First-principles data

compound  symmetry  method  unit cell volume (Z = 4) [Å³]
MnPd2  #62  MACE-MPA-0 (machine-learned potential)  184.1